Ag4Au5Cu (P4/mmm) by r²SCAN -> unscreened plasma frequency 8.26 eV, root-mean-square Fermi velocity 12.9 ×10⁵ m/s, resistivity–mean free path product (ρλ) 9.54 ×10⁻¹⁶ Ω m², smallest principal plasma frequency 7.63 eV, maximum Drude plasma frequency 8.56 eV, electrical resistivity times electron mean free path (ρ·λ) for transport along the best axis 8.70 ×10⁻¹⁶ Ω m²
BiO16Sc3Ti5 (C2/m), nonmagnetic calculation by r²SCAN -> calculated E_gap 2.33 eV
NRuY3 (Cmcm) by r²SCAN -> nearest-neighbour Y–N distance 2.40 Å, nearest-neighbour Y–Ru distance 2.81 Å
α-AlF3 (R-3c), electrons by r²SCAN+SOC -> maximum power factor divided by relaxation time at 300 K 3.1 ×10¹⁰ W/(m K² s), maximum power factor divided by relaxation time at 600 K 8.7 ×10¹⁰ W/(m K² s), maximum power factor divided by relaxation time at 900 K 16 ×10¹⁰ W/(m K² s)
Sr2ZnMoO6 (I4/m), Mn on Zn's site by HSE06 -> (+/0) thermodynamic transition level above the valence band edge 2.72 eV, (+/0) thermodynamic transition level below the conduction band edge 0.92 eV
Ag2In2STe3 (C2) by r²SCAN+rVV10 -> stiffness matrix element C11 63.8 GPa, stiffness matrix element C12 40.1 GPa, stiffness matrix element C13 31.3 GPa, stiffness matrix element C22 58.8 GPa, stiffness matrix element C23 40.6 GPa, stiffness matrix element C33 58.1 GPa
Al3CaLa2Pd4 (P-4m2) by r²SCAN -> V_zz(Ca) 3.48 ×10²¹ V/m², EFG asymmetry parameter η at the Ca site 0.00, Ca quadrupolar coupling constant C_Q (absolute value) 3.44 MHz, max. NQR freq. (Ca) 0.736 MHz, V_zz(La) -5.89 ×10²¹ V/m², EFG asymmetry parameter η at the La site 0.83
Al4Ru2TaTi (P4mm) by r²SCAN -> formation energy from the elements -0.38 eV/atom
As2HfPdSr (I-4m2) by GGA-PBEsol -> lowest optical phonon frequency at Γ (imaginary shown as negative) 70.13 cm-1
Cs2DyS4Tb (P-3m1) by r²SCAN+rVV10 -> hole effective mass m_h* in the (001) plane 0.87 m₀, hole mass parallel to the c-axis 12 m₀
Ge2Pt3Si2Zr (Pm) by GGA-PBEsol -> formation energy from the elements -0.59 eV/atom
HMnNiO3 (Cmc2_1) by r²SCAN+U -> magnetic moment per atom 0.00 μ_B/atom
BRh2RuSc (P4/mmm) by r²SCAN -> unscreened plasma frequency 4.16 eV, root-mean-square Fermi velocity 4.55 ×10⁵ m/s, resistivity–mean free path product (ρλ) 13.4 ×10⁻¹⁶ Ω m², smallest principal plasma frequency 3.79 eV, maximum Drude plasma frequency 4.83 eV, electrical resistivity times electron mean free path (ρ·λ) for transport along the best axis 10.3 ×10⁻¹⁶ Ω m²
SnO2(110)/BaF2(110) heterostructure by r²SCAN+rVV10 with HSE06 band edges -> valence-band edge of SnO2 above that of BaF2 2.50 eV, conduction-band edge of SnO2 above that of BaF2 -3.48 eV
In2LaY2 (P-1) by r²SCAN -> PDOS(E_F) of lanthanum 5d orbitals per eV per atom of La 0.70, PDOS(E_F) of lanthanum 4f orbitals per eV per atom of La 0.059, PDOS(E_F) of yttrium 4d orbitals per eV per atom of Y 0.64, PDOS(E_F) of indium 5s orbitals per eV per atom of In 0.022, PDOS(E_F) of indium 5p orbitals per eV per atom of In 0.29
O2Sm (C2/m) by GGA-PBEsol -> electronic density of states near the Fermi level (within about 0.4 eV) 2.092 states/eV per atom, near-E_F spin polarization 100 %, highest spin moment of any atom 5.007 Bohr magnetons